DFT results

GeTiO4 [Cmmm] was studied in rigid-ion Morse (force field), where its unit cell volume (12 atoms) equals 119.1 Å³.